Pb2VO4 (lead vanadium oxide) in I4/mmm was studied in DFT-r2SCAN, where its lowest ω_opt(Γ) (< 0 if imaginary) equals -70.88 1/cm.
Cl1 I1 Mg1 in C2/m was studied in r²SCAN+rVV10, where its electric field gradient Vzz at Mg equals 0.33 ×10²¹ V/m², its ηQ(Mg) equals 0.99, its Mg quadrupolar coupling magnitude equals 1.57 MHz, its highest ν_NQR(Mg) equals 0.416 MHz, its electric field gradient Vzz at I equals -3.79 ×10²¹ V/m² and its ηQ(I) equals 1.
Zn4SeS3 in P-43m was studied in DFT-r2SCAN, where its calculated electronic band gap equals 2.4 eV.
La4Bi3Te (lanthanum bismuth telluride) in P2/c (-1% equibiaxial strain in (100)) was studied in MACE-MPA-0 (machine-learned potential), where its V/N equals 36 A^3/atom.
Mg3VI8 in R-3m was studied in DFT-HSE06, where its calculated direct band gap equals 3.83 eV and its calculated E_gap with SO coupling equals 3.78 eV.
Mo2VTe6 (molybdenum vanadium telluride) in C2/m was studied in rev-vdW-DF2, where its E_f equals -0.2 eV atom⁻¹.
P21/c MoO2(010) on Fm-3m ZrO2(111), fit 2 was studied in r²SCAN+rVV10 (remark: this method failed a lab check: work of separation), where its W_sep equals 1.69 J/m^2.
Mg4Cr4Fe8B15C in Fmm2 was studied in DFT-r2SCAN, where its density of states N(E) averaged over approximately EF ± 0.4 eV equals 0.348 states/eV per atom, its spin polarization ratio near the Fermi energy equals -21.89 % and its highest spin moment of any atom equals 1.642 μB.